Crystal  Space group  Theory  Remark  Result
Cd4SSe2Te  Pm  Stillinger-Weber (force field)  -  unit cell volume 227.1 Å³; number of formula units Z 1; volume per atom 28.39 Å³
ZrPd2Al5  I4/mmm  EAM (force field)  doubtful: it relaxed to a cell whose proportions differ from the given one's by over 8%  unit cell volume (Z = 2) 268.0 Å³